First-principles data

vdW-DF3-opt2 gives Ba2Ga [I4/mmm] a barrier to sliding of 8.00 meV/Å² and a barrier to sliding, at the harder gap if there are two of 8.00 meV/Å².